First-principles data

At the r2SCAN+U level, Cr2TiO4 (I41/amd) shows a volume of 12.3 Å³ per atom.
According to r²SCAN, Fe2GaSi (P4/mmm) has a unscreened plasma energy of free electrons of 5.19 eV, a least unscreened plasma energy over polarisations of 4.87 eV, a lowest plasmon of 22.19 eV, a sunlight absorbed by an opaque piece of 49 %, a daylight through a 10 nm film of 26 % and a width of hyperbolic range of 0.00 eV.
At the HSE06+D3 level, TiSeS4 (P2/m) (-3.6% biaxial strain in the (100) plane, other dimensions held) shows a theoretical band gap of 0.98 eV.
According to r2SCAN+U+rVV10, NaTlCoCl4 (P21/m) has a sizes of spin moments (with spin-orbit coupling, Co) of 2.56 μB.